{"compound": "GePdZr", "space_group": "Pnma, orthorhombic", "method": "r²SCAN", "√⟨u²⟩ per Cartesian component for Zr at 0 K [angstrom]": 0.035, "√⟨u²⟩ per Cartesian component for Pd at 0 K [angstrom]": 0.036, "√⟨u²⟩ per Cartesian component for Ge at 0 K [angstrom]": 0.037}
{"compound": "CoLa2MgO6", "space_group": "R-3, rhombohedral", "system": "+1.6% uniaxial strain along [0001]", "method": "PBEsol", "volume [Å3/atom]": 11.3}
{"compound": "Hf3NbRu2", "space_group": "I-4m2, tetragonal", "method": "PBEsol", "volume [Å3/atom]": 17.5}
{"compound": "Rh2Sb3Sr3", "space_group": "Cmcm, orthorhombic", "method": "r²SCAN+rVV10", "unscreened Drude plasma energy [eV]": 2.89, "lowest bare plasma energy over all polarisations [eV]": 2.03, "lowest-energy plasmon [eV]": 13.14, "solar absorptance at zero transmittance [%]": 54, "visible light transmittance of a 10 nm film [%]": 48, "bandwidth of hyperbolic dispersion [eV]": 0.00}
{"compound": "CoFe4Pt3", "space_group": "I4/mmm, tetragonal", "system": "(100) slab, 9.4 Å film", "method": "HSE06", "remark": "doubtful: the cells may be in different spin or electronic states, so their differences needn't come from the stated change", "D(E) averaged from about 0.2 eV below to about 0.2 eV above EF [states/eV per atom]": 0.289, "spin polarization near the Fermi level [%]": -30.67, "maximum site-projected spin moment [Bohr magnetons]": 3.555}
{"compound": "Ca2CuP3Zn2", "space_group": "P63/mmc, hexagonal", "method": "r²SCAN with HSE06 band edges", "Fermi-level limit for hole doping measured upward from the top of the valence band [eV]": -0.65, "n-type Fermi-level limit below the conduction band edge [eV]": 0.39}
{"compound": "tetragonal CuO2Sr", "system": "+1.6% biaxial strain in the (001) plane, other dimensions held", "method": "PBEsol", "frequency of the lowest Γ-point optical mode (negative values denote imaginary frequencies) [cm^-1]": 139.7}
{"compound": "CoHf4Ru3", "space_group": "Pmmm, orthorhombic", "method": "r²SCAN", "heat of formation [eV atom⁻¹]": -0.73}
{"compound": "HfYZr2", "space_group": "P4/mmm, tetragonal", "method": "PBEsol", "frequency of the lowest Γ-point optical mode (negative values denote imaginary frequencies) [cm^-1]": 83.03}
{"compound": "Ba5La3Ga4O16", "space_group": "P1", "method": "r²SCAN", "(ρλ)_max (worst transport axis) [×10⁻¹⁶ Ω m²]": 208, "transport spin polarization Pt [%]": -91}
{"compound": "OZr2", "space_group": "P42/mnm, tetragonal", "system": "(001) slab, 4.9 Å film", "method": "LDA", "work function φ [eV]": 3.58}
{"compound": "Al3BP3As", "space_group": "Pmm2", "system": "-0.75% biaxial strain in the (001) plane", "method": "r²SCAN", "remark": "without LO-TO splitting", "highest-frequency Γ mode without LO–TO splitting [cm^-1]": 642}